At the r2SCAN level, NaGd(NH2)4 in C2/c, #15 shows an electron effective mass of 0.48 mₑ.
According to r²SCAN+U, calcium manganese diphosphate in P21/c, #14 has a maximum integrated spin magnetization within an atomic sphere of 4.29 Bohr magnetons, a mean spin splitting ⟨ΔEs⟩ of the filled bands (topmost 1 eV) of 0.004 eV, a mean spin-splitting energy over the first 1 eV of the unoccupied bands of 0.007 eV and an energy difference E_non-AM − EAM between the most stable non-altermagnetic and altermagnetic orders of -0.1 meV per magnetic atom.
At the r²SCAN+rVV10 level, (H3O)Hg(HF)F3 in P-3m1 shows a formation energy of -1.4 eV per atom.
According to r2SCAN, YCu3(OH)6Cl3 in P-3m1, #164 has a fractional change in magnetic moment per fractional change in volume of 0.01 and an inverse volume compressibility of 65.3 GPa.
At the r²SCAN with HSE06 band edges level, a germanium vacancy defect in ZnBeGe2N4 in I-4, #82 (site 2d at 0 0.5 0.75) (remark: further charges may be stable) shows a transition level (+3/+4) above Ev of 0.29 eV, a transition level (+3/+4) below Ec of 3.53 eV, a triple donor level (+2/+3) above Ev of 0.39 eV, a triple donor level (+2/+3) below Ec of 3.44 eV, a double donor level (+1/+2) above Ev of 1.21 eV and a double donor level (+1/+2) below Ec of 2.62 eV.
At the r2SCAN level, BiSc6Se3S2 in C2/m, #12 shows a reflectance at 450 nm of 30 %, a reflectance at 550 nm of 29 %, a reflectance at 633 nm of 38 % and a reflectance at 650 nm of 40 %.
At the r²SCAN+rVV10 level, As2Se2S in P-1, #2 shows a B/G ratio of 2.22, a longitudinal sound velocity vL of 2.75 km/s, a vt of 1.46 km/s, an average speed of sound of 1.63 km/s, a Debye temperature θD of 163 K and a minimum lattice thermal conductivity κ_min of 0.35 W/(m·K).
According to r2SCAN, CaCuGa4 in Cmcm, #63 has a Ca 3d partial density of states at the Fermi level per eV per Ca atom of 0.23, a Cu 3d partial density of states at the Fermi level per eV per Cu atom of 0.070, a Ga 4s partial density of states at the Fermi level per eV per Ga atom of 0.071 and a Ga 4p partial density of states at the Fermi level per eV per Ga atom of 0.20.